| Compound | Space group | Method | Specific heat capacity at constant volume c_V (T = 298 K) [J g⁻¹ K⁻¹] |
|---|---|---|---|
| Al4As2O9 | Pbam | r²SCAN | 0.628 |
| Ag2GaAlTe4 | I-4 | r2SCAN+rVV10 | 0.232 |
| GeSiSe3 | C2/m | r2SCAN+rVV10 | 0.339 |
| Cu3TaTe3Se | R3m | r2SCAN+rVV10 | 0.229 |
| half-Heusler TiPtGe | F-43m | r²SCAN | 0.219 |
| Ag2ScAlO4 | P-3m1 | r²SCAN | 0.440 |
| Pb3O(BO3)F | Pbcm | r2SCAN+rVV10 | 0.246 |
| BaCu2Te2 | Pnma | r2SCAN+rVV10 | 0.234 |
| Na4SnSe4 | P-421c | r2SCAN+rVV10 | 0.409 |
| RbNa7Co2O6 | C2/m | r2SCAN+U | 0.750 |
| La4O4S3 | Amm2 | r²SCAN | 0.336 |
| alpha-Y2Si2O7 | P-1 | r²SCAN | 0.539 |